First-principles data

Q: What does RPA@r2SCAN give for BCoMgPt2 [No. 123]?
A: The ΔH_f is -0.34 eV per atom.

Task: estimate the r2SCAN meta-GGA result for Ir2Si3Zr3 [No. 63].
Answer: ΔH_f -1.10 eV per atom